r2SCAN run on Cu5PPt6 (C2/m) finished: NN Pt–P separation = 2.46 Å, minimum Cu–Cu interatomic distance = 2.48 Å, NN Pt–Cu separation = 2.51 Å
r²SCAN+rVV10 run on Cs2NpRh2S6 (C2/m) finished: NN Rh–S separation = 2.40 Å, NN Np–S separation = 2.67 Å, NN Cs–S separation = 3.37 Å
r²SCAN+U+rVV10 run on CuOsBr6 (C2/m) finished: NN Cu–Br separation = 2.42 Å, NN Os–Br separation = 2.42 Å
r²SCAN+U+rVV10 run on chalcophanite (ZnMn3O7·3H2O) finished: NN O–H separation = 0.98 Å, NN Mn–O separation = 1.86 Å, NN Zn–O separation = 2.06 Å
r2SCAN run on C2Cr4GaZn (P-6m2) finished: NN Cr–C separation = 2.00 Å, NN Cr–Ga separation = 2.70 Å, NN Cr–Zn separation = 2.74 Å
r²SCAN+rVV10 run on BiCdISe2 (C2/m) finished: NN Bi–Se separation = 2.72 Å, NN Cd–Se separation = 2.72 Å, NN Cd–I separation = 2.95 Å
r2SCAN run on Ni2RhGa (I-4m2) finished: NN Ni–Ga separation = 2.54 Å, minimum Ni–Ni interatomic distance = 2.54 Å, NN Ni–Rh separation = 2.54 Å
r2SCAN run on CFeGe2MnY2 (Cm) finished: NN Fe–C separation = 1.81 Å, NN Mn–C separation = 1.87 Å, NN Fe–Ge separation = 2.40 Å, NN Mn–Ge separation = 2.44 Å, NN Y–C separation = 2.59 Å
r2SCAN run on CaGe3La2Pd4 (P-4m2) finished: NN Pd–Ge separation = 2.47 Å, NN Ca–Pd separation = 2.76 Å, NN La–Ge separation = 3.29 Å
r2SCAN run on Au4MgPd4 (I4/mmm) finished: minimum Au–Au interatomic distance = 2.81 Å, NN Mg–Pd separation = 2.81 Å
r²SCAN+U run on CaV3O7 (Pnma) finished: NN V–O separation = 1.62 Å, NN Ca–O separation = 2.31 Å
r²SCAN+U run on Br6FrNp (R-3m) finished: NN Np–Br separation = 2.69 Å, NN Fr–Br separation = 3.95 Å